When face-centered cubic Ir (+3% biaxial strain in the (001) plane) is calculated with optB86b-vdW, the resistivity times mean free path, ρλ (in the basal plane) is 3.638 10⁻¹⁶ Ω m², the resistivity times mean free path, ρλ (along c) is 4.142 10⁻¹⁶ Ω m², the energy relative to the unstrained cell is 48.04 meV/atom and the mean in-plane stress, positive in tension is 16.85 GPa.
We ran DFT-r2SCAN on rock-salt TaC (+3.6% uniaxial strain along [001]) and found that its resistivity times mean free path, ρλ (in the basal plane) is 7.007 10⁻¹⁶ Ω m², its resistivity times mean free path, ρλ (along c) is 7.426 10⁻¹⁶ Ω m², its energy relative to the unstrained cell is 25.96 meV/atom and its uniaxial stress, positive in tension is 20.64 GPa.
When Y2C (space group R-3m) (+4.5% biaxial strain in the (0001) plane, other dimensions held) is calculated with DFT-PBEsol, the resistivity times mean free path, ρλ (in the basal plane) is 14.70 10⁻¹⁶ Ω m², the resistivity times mean free path, ρλ (along c) is 44.41 10⁻¹⁶ Ω m², the energy relative to the unstrained cell is 52.25 meV/atom and the mean in-plane stress, positive in tension is 7.564 GPa.
We ran DFT-r2SCAN on L10 AuCu (space group P4/mmm) and found that its resistivity times mean free path, ρλ (in the basal plane) is 7.507 10⁻¹⁶ Ω m² and its resistivity times mean free path, ρλ (along c) is 8.888 10⁻¹⁶ Ω m².
We ran DFT-PBEsol on hexagonal YSi$_2$ and found that its resistivity times mean free path, ρλ (in the basal plane) is 6.716 10⁻¹⁶ Ω m² and its resistivity times mean free path, ρλ (along c) is 11.15 10⁻¹⁶ Ω m².
We ran DFT-PBEsol on TaWMoP$_3$ (space group P3m1) and found that its resistivity times mean free path, ρλ (in the basal plane) is 13.92 10⁻¹⁶ Ω m², its resistivity times mean free path, ρλ (along c) is 10.83 10⁻¹⁶ Ω m², its Poisson's ratio (Hill average) is 0.254, its longitudinal speed of sound in a polycrystal is 6.328 km/s, its transverse speed of sound in a polycrystal is 3.633 km/s and its elastic Debye temperature is 491.7 K.
We ran DFT-PBEsol on TaVW2 (space group P4/mmm) (on the lattice of TaNbW2) and found that its resistivity times mean free path, ρλ (in the basal plane) is 6.131 10⁻¹⁶ Ω m² and its resistivity times mean free path, ρλ (along c) is 6.231 10⁻¹⁶ Ω m².
We ran DFT-PBEsol on Nb$_2$Zr$_2$CN (space group P4mm) and found that its resistivity times mean free path, ρλ (in the basal plane) is 9.139 10⁻¹⁶ Ω m², its resistivity times mean free path, ρλ (along c) is 25.52 10⁻¹⁶ Ω m², its Poisson's ratio (Hill average) is 0.310, its longitudinal speed of sound in a polycrystal is 6.460 km/s, its transverse speed of sound in a polycrystal is 3.389 km/s and its elastic Debye temperature is 460.1 K.
We ran DFT-r2SCAN on omega-phase Ti (at 8 GPa) and found that its resistivity times mean free path, ρλ (in the basal plane) is 14.23 10⁻¹⁶ Ω m² and its resistivity times mean free path, ρλ (along c) is 15.23 10⁻¹⁶ Ω m².
When CsN2 (space group I4/mmm) (on the lattice of CsO2) is calculated with DFT-PBEsol, the resistivity times mean free path, ρλ (in the basal plane) is 21.36 10⁻¹⁶ Ω m² and the resistivity times mean free path, ρλ (along c) is 11.46 10⁻¹⁶ Ω m².
We ran DFT-PBE on hcp Y (space group P6$_3$/mmc) and found that its resistivity times mean free path, ρλ (in the basal plane) is 14.91 10⁻¹⁶ Ω m² and its resistivity times mean free path, ρλ (along c) is 6.390 10⁻¹⁶ Ω m².
We ran DFT-PBEsol on WGeSi (space group P4/nmm) and found that its resistivity times mean free path, ρλ (in the basal plane) is 49.55 10⁻¹⁶ Ω m², its resistivity times mean free path, ρλ (along c) is 33.11 10⁻¹⁶ Ω m², its Poisson's ratio (Hill average) is 0.179, its longitudinal speed of sound in a polycrystal is 6.251 km/s, its transverse speed of sound in a polycrystal is 3.909 km/s and its elastic Debye temperature is 530.1 K.